Computed values

r2SCAN predicts that trigonal SrMgPd₂Si₂ [P3̄m1, No. 164] has a quadrupole coupling size (Mg) of 5.60 MHz, a highest NQR line (Mg) of 1.68 MHz, a field gradient Vzz (Pd) of 3.64 ×10²¹ V/m², a field gradient's asymmetry (Pd) of 0.00, a quadrupole coupling size (Pd) of 58.0 MHz and a highest NQR line (Pd) of 17.4 MHz. r2SCAN gives orthorhombic LiBa₂AlGe₂ [Ibam, No. 72] a quadrupole coupling size (Ba) of 23.4 MHz, a highest NQR line (Ba) of 12.7 MHz, a field gradient Vzz (Al) of 0.82 ×10²¹ V/m², a field gradient's asymmetry (Al) of 0.73, a quadrupole coupling size (Al) of 2.89 MHz and a highest NQR line (Al) of 0.800 MHz. r²SCAN+rVV10 gives CuInSe2 [P-4m2] a quadrupole coupling size (In) of 13.3 MHz, a highest NQR line (In) of 2.22 MHz, a field gradient Vzz (Se) of -15.1 ×10²¹ V/m² and a field gradient's asymmetry (Se) of 0.51. r2SCAN predicts that tetragonal NaGaS₂ [I4̄2d, No. 122] has a quadrupole coupling size (Ga) of 13.1 MHz, a highest NQR line (Ga) of 6.53 MHz, a field gradient Vzz (S) of 9.84 ×10²¹ V/m², a field gradient's asymmetry (S) of 0.93, a quadrupole coupling size (S) of 16.5 MHz and a highest NQR line (S) of 9.37 MHz. r²SCAN+U+rVV10 gives hexagonal rubidium cobalt trichloride [P6₃/mmc, No. 194] a quadrupole coupling size (Co) of 88.0 MHz, a highest NQR line (Co) of 18.9 MHz, a field gradient Vzz (Cl) of -7.77 ×10²¹ V/m², a field gradient's asymmetry (Cl) of 0.39, a quadrupole coupling size (Cl) of 15.4 MHz and a highest NQR line (Cl) of 7.87 MHz. r2SCAN predicts that Rb2K2Au2O [Immm] has a quadrupole coupling size (K) of 7.74 MHz, a highest NQR line (K) of 3.91 MHz, a field gradient Vzz (O) of -0.38 ×10²¹ V/m², a field gradient's asymmetry (O) of 0.66, a quadrupole coupling size (O) of 0.237 MHz and a highest NQR line (O) of 0.066 MHz. r2SCAN gives monoclinic Pd₈Cu₂Ge [C2/m, No. 12] a quadrupole coupling size (Ge) of 21.4 MHz and a highest NQR line (Ge) of 3.48 MHz. r2SCAN gives orthorhombic RbPtGe₂ [Cmcm, No. 63] a quadrupole coupling size (Ge) of 11.7 MHz and a highest NQR line (Ge) of 1.92 MHz.